- Nb3MnC (P4/nmm): DFT (r2SCAN) maximum on-site magnetic moment 2.81 μB, volume magnetization μ$_{0M}$ 0.00 T, Fermi-level spin polarization magnitude 0.00 %, energy advantage of parallel spin alignment over the best alternative arrangement -349 meV per magnetic atom
- trigonal RbLiCdO$_{2}$ (No. 156): MACE-MPA-0 (machine-learned potential) bulk modulus K 49 GPa
- tetragonal Mn$_{2}$Ni$_{9}$Ge (No. 123): DFT (r2SCAN) G 95.4 GPa, Young's modulus E 246 GPa, Poisson's ratio 0.29, D$_{calc}$ 8.83 g cm⁻³, bulk modulus B 193 GPa, universal anisotropy 0.95
- orthorhombic Cr$_{2}$O$_{3}$F (No. 74): DFT (r2SCAN) Curie point 476 K, MFA critical temperature T$_{c}$ 722 K, T$_{CW}$ 682 K, spin-wave bandwidth 289 meV
- KMn4Se8 (R-3m): DFT (r2SCAN) (remark: without scattering by electrons or spins; metallic, and in good metals electrons carry most of the heat; the lattice part leaves out scattering by electrons, so may be too high) lattice thermal conductivity along the a axis at room temperature from the Boltzmann transport equation with r2SCAN 2.71 W m⁻¹ K⁻¹, κ$_{ph}$(300 K) parallel to b from the Peierls–Boltzmann equation at the r²SCAN level 2.71 W m⁻¹ K⁻¹, κ$_{ph}$ ∥ c (300 K, BTE, r2SCAN) 0.22 W m⁻¹ K⁻¹, direction-averaged phonon thermal conductivity of the isotopically pure crystal at room temperature from the Boltzmann transport equation with r2SCAN 1.89 W m⁻¹ K⁻¹, κ$_{L}$ along the highest-κ direction at room temperature (r2SCAN, BTE) 2.71 W m⁻¹ K⁻¹
- Cs4Mg3H10 (Cmce), holes: r2SCAN+SOC thermoelectric power at 900 K and a carrier density of 1e+18 cm⁻³ 770 μV/K, thermoelectric power at 900 K and a carrier density of 1e+19 cm⁻³ 572 μV/K, thermoelectric power at 900 K and a carrier density of 1e+20 cm⁻³ 374 μV/K, thermoelectric power at 900 K and a carrier density of 1e+21 cm⁻³ 178 μV/K
- trigonal TaMn$_{3}$ (No. 156): DFT (r2SCAN) bulk resistivity times mean free path along the axis where the product is largest 49.2 ×10⁻¹⁶ Ω m²
- orthorhombic SrMg$_{2}$Ir (No. 63): DFT (r2SCAN) second-order elastic constant C$_{11}$ 93.3 GPa, second-order elastic constant C$_{12}$ 26.8 GPa, second-order elastic constant C$_{13}$ 41.7 GPa, second-order elastic constant C$_{22}$ 67.3 GPa, second-order elastic constant C$_{23}$ 23.5 GPa, second-order elastic constant C$_{33}$ 85.2 GPa
- monoclinic SrLa$_{4}$Pb$_{2}$GeBi (110) (No. 12): DFT (r2SCAN) (remark: perhaps lowered by a distortion) surface energy γ 0.76 J/m^2
- cubic LaPd$_{4}$Bi (No. 216): DFT (r2SCAN) volume-normalised absorption cross-section of a small spherical particle in water over 400–700 nm 14 μm²/μm³, volume-normalised absorption cross-section of a small spherical particle in water over 700–1350 nm 5.2 μm²/μm³
- Pb(001) on LaInO3(100) (orthorhombic perovskite structure): r2SCAN+rVV10 with HSE06 band edges barrier height Φ$_{Bn}$ 1.08 eV
- cubic Ba$_{2}$SnSbO$_{6}$ (No. 225): DFT (r2SCAN) Im ε$_{inter}$ at ħω = 3 eV 0.09, Im ε$_{inter}$ at ħω = 5 eV 1.2
- trigonal LaGaSn (No. 156): r2SCAN+rVV10 Wulff shape elongation 1, equilibrium morphology flatness 1.015, area fraction of the dominant facet family in the Wulff shape 37 %, surface energy weighted by Wulff facet area fractions 1.01 J/m^2, E$_{form}$ (5 nm NP) -0.615 eV/atom, sphericity of the Wulff shape 0.94
- monoclinic Rb$_{2}$CdNp$_{2}$Se$_{6}$ (No. 12): r2SCAN+rVV10 electron density-of-states effective mass 13 m_e, conduction-band effective DOS at room temperature 1.1e+21 cm^-3, ΔE to next CB (same spin) 0.16 eV, effective mass of a hole (m*$_{h}$) 2.3 m_e, hole DOS mass m$_{dh}$ 4.5 m_e, valence-band effective DOS at room temperature 2.4e+20 cm^-3
- tetragonal Ca$_{4}$BiAsO (No. 107), temperature: 300 K: DFT (r2SCAN) 100 × F$_{cubic}$/F$_{harmonic}$ at classical thermal displacements 16, four-phonon percentage of the total scattering rate of heat-carrying phonons 8, Wigner coherence term as a percentage of total κ$_{L}$ 5
- Bi2CuPtO6 (P21/c), at 600 K: DFT (r2SCAN) phononic part of the thermal conductivity 2.8 W m⁻¹ K⁻¹, isotopically pure κ$_{ph}$ 2.8 W m⁻¹ K⁻¹, lattice thermal conductivity including grain-boundary scattering (100 nm grains) 2.2 W m⁻¹ K⁻¹, phonon thermal diffusivity 0.94 mm²/s, isochoric volumetric heat capacity 2.99 MJ/(m³ K), heat-capacity-weighted anharmonic linewidth (% of frequency) 5.0